DFT results

HfLi2Cs2O4(11-1) surface [C2/m] by r²SCAN => surface energy 0.33 J/m2
CuNi2Co2(10-10) surface [P-3m1], d_slab = 4.3 Å by EAM (force field) => surface energy 2.17 J/m2
ScIrBi [F-43m], (110) surface, 4.5 Å film by LDA => surface energy 1.29 J/m2
Zr2Gd2O7(101) surface [Amm2] by r²SCAN => surface energy 0.98 J/m2
Ga2Mo3TaC2(10-11) surface [P3m1] by r²SCAN => surface energy 2.05 J/m2
GaHf2C(10-14) surface [R-3m], Hf termination above GaC by r²SCAN => surface energy 1.74 J/m2
Ba4In2O [I41/amd], (101) surface by r²SCAN => surface energy 0.51 J/m2
BeNi6Nb(110) surface [Pm-3m] by r²SCAN => surface energy 2.62 J/m2
Cu2Pd3Co(103) surface [P4/mmm], Cu2Pd3Co termination above Cu2Pd3Co by r²SCAN => surface energy 1.55 J/m2
K3Sb2 [C2/c], (110) surface, 6.4 Å film by HSE (remark: doubtful: it includes the strain energy of another functional's geometry) => surface energy 0.12 J/m2
VTiC2(010) surface [Pmmn] by GGA-PBEsol => surface energy 1.61 J/m2
Ni2PdSc3(110) surface [P4/mmm], d_slab = 9.0 Å by r²SCAN => surface energy 1.36 J/m2
CuPt2Ti(100) surface [I4/mmm], d_slab = 3.9 Å by EAM (force field) => surface energy 2.22 J/m2
Pt2Mn(103) surface [P4/mmm] by r²SCAN => surface energy 1.72 J/m2
Ir2Y2Si(11-1) surface [C2/c] by r²SCAN => surface energy 1.35 J/m2
PdSr(010) surface [Cmcm], Sr termination above Pd by r²SCAN => surface energy 0.45 J/m2
Ta2MgO6(100) surface [Pbcn] by r²SCAN => surface energy 0.98 J/m2
RhNi2Mn3(0001) surface [P-3m1] by r²SCAN => surface energy 2.42 J/m2
Mg2Nb2O7 [C2/m], (010) surface, 4.4 Å film by r2SCAN+rVV10 => surface energy 0.94 J/m2
AlYSr2S5(100) surface [Cmc21], AlYSr2S5 termination above AlYSr2S5 by r²SCAN => surface energy 1.01 J/m2
CuSrF6(11-20) surface [R-3m], 2 F termination above SrCuF2 by r²SCAN (remark: The work function lies outside the usual range, so it may be wrong) => surface energy 0.21 J/m2
SnNb2AsO7F [Pc], (010) surface by r2SCAN+rVV10 => surface energy 0.94 J/m2
BiSI(10-10) surface [P-3m1] by r2SCAN+rVV10 => surface energy 0.30 J/m2
Pt2Ag [P-3m1], (0001) surface, 14.0 Å film by MACE-MPA-0 (machine-learned potential) => surface energy 0.98 J/m2
L21 SnMnCo2(100) surface, a half layer of Co termination above MnSn by r²SCAN => surface energy 2.02 J/m2
Mo10Ta(110) surface [C2/m], d_slab = 4.1 Å by GGA-PBEsol => surface energy 3.31 J/m2
CdIn2Se4 [I-42m], (001) surface by r2SCAN+rVV10 => surface energy 0.54 J/m2
Ga4SnSb2S [I-42m], (112) surface by r2SCAN+rVV10 (remark: may be polar) => surface energy 0.75 J/m2
ZnCu5Au4(010) surface [C2/m], d_slab = 5.8 Å by GAM (remark: doubtful: it includes the strain energy of another functional's geometry) => surface energy 0.99 J/m2
IrTaTi4(11-2) surface [C2/m] by r²SCAN => surface energy 2.19 J/m2
chalcopyrite InCuSe2(110) surface [I-42d], Se termination above CuIn by r²SCAN => surface energy 0.41 J/m2
Fe2GeSi(110) surface [P4/mmm], d_slab = 3.9 Å by LDA (remark: doubtful: it includes the strain energy of another functional's geometry) => surface energy 1.77 J/m2